First-principles data

formula, space group, functional, electron-phonon coupling λ
MgDy2Si2, #127, linear response in r2SCAN, 0.22
KCuSn2, Cmcm, linear response in r2SCAN, 0.38